Computed values

At the PBEsol level, ScCuOS (R-3m, no. 166) shows a wavenumber of the lowest-lying optical phonon at the Brillouin zone centre (negative if imaginary) of 105.2 cm^-1. According to r²SCAN, Ti3Co2Cu (P-3m1, no. 164) has a wavenumber of the lowest-lying optical phonon at the Brillouin zone centre (negative if imaginary) of 95.98 cm^-1. At the r²SCAN level, Ir2CuZn (P4mm, no. 99) (+1.5% uniaxial deformation along [100], cell otherwise fixed) shows a wavenumber of the lowest-lying optical phonon at the Brillouin zone centre (negative if imaginary) of 107.2 cm^-1. At the PBEsol level, BaIn2TeSe3 (C2, no. 5) shows a wavenumber of the lowest-lying optical phonon at the Brillouin zone centre (negative if imaginary) of 29.59 cm^-1, an average ε∞ of 7.457 and a directionally averaged long-wavelength refractive index of 2.731. At the GFN1-xTB (tight binding) level, 3R-tungsten disulfide (uniaxially strained by -0.8% along [1-100]) (remark: doubtful: it relaxed to a cell whose proportions differ from the given one's by over 8%) shows a wavenumber of the lowest-lying optical phonon at the Brillouin zone centre (negative if imaginary) of 309.7 cm^-1. According to HSE06, CuAu2AsS4 (I-42m, no. 121) has a wavenumber of the lowest-lying optical phonon at the Brillouin zone centre (negative if imaginary) of -48.43 cm^-1. At the PBEsol level, La6Sb3Se2S (C2/m, no. 12) (+3% uniaxial deformation along [010], cell otherwise fixed) shows a wavenumber of the lowest-lying optical phonon at the Brillouin zone centre (negative if imaginary) of 54.36 cm^-1. According to MACE-MPA-0 (machine-learned potential), TiNb2Sb (P4_2/mmc, no. 131) has a wavenumber of the lowest-lying optical phonon at the Brillouin zone centre (negative if imaginary) of 98.17 cm^-1. According to HSE06, CaZnBi (I4/mmm, no. 139) has a wavenumber of the lowest-lying optical phonon at the Brillouin zone centre (negative if imaginary) of -59.36 cm^-1. According to PET-OMAD-S (machine-learned potential), CuGaClBr3 (P1) has a wavenumber of the lowest-lying optical phonon at the Brillouin zone centre (negative if imaginary) of 40.85 cm^-1. According to r²SCAN, AuGeAs2 (C2/m, no. 12) (pressurized to 10 GPa) has a wavenumber of the lowest-lying optical phonon at the Brillouin zone centre (negative if imaginary) of 66.96 cm^-1. At the r²SCAN level, RbCuTe (P-6m2, no. 187) shows a wavenumber of the lowest-lying optical phonon at the Brillouin zone centre (negative if imaginary) of 73.30 cm^-1, a mean κ_lat (T = 300 K) of 2.691 W/mK, a lattice thermal conductivity perpendicular to the c axis at 300 K of 3.307 W/mK, a phonon thermal conductivity along the c-axis at 300 K of 1.459 W/mK and an isotropic average of the lattice thermal conductivity tensor at 300 K in the absence of isotopic disorder of 2.727 W/mK. At the r2SCAN+rVV10 level, ordered NiTe0.25S0.75 (Pm, no. 6) (uniaxially strained by +0.75% along [100]) shows a wavenumber of the lowest-lying optical phonon at the Brillouin zone centre (negative if imaginary) of 73.73 cm^-1. According to r²SCAN, ZnCdSSe (Cm, no. 8) ((001) biaxial strain, ε∥ = +1%, ε⊥ = 0) has a wavenumber of the lowest-lying optical phonon at the Brillouin zone centre (negative if imaginary) of 43.47 cm^-1, an average ε∞ of 5.903 and a directionally averaged long-wavelength refractive index of 2.430. According to HSE06, WZn2Ga (P4/mmm) has a wavenumber of the lowest-lying optical phonon at the Brillouin zone centre (negative if imaginary) of 134.7 cm^-1. According to PET-OMAD-S (machine-learned potential), Mg2Cd2S3Se (R3m, no. 160) has a wavenumber of the lowest-lying optical phonon at the Brillouin zone centre (negative if imaginary) of 35.15 cm^-1.